Na₃AuS₂ [Ibam] / DFT (r2SCAN) / unit-cell volume 547.9 Å³ / number of formula units Z 4
Bi2Te7Cl8 [P-1] / r2SCAN+rVV10 / unit-cell volume 1037 Å³ / number of formula units Z 2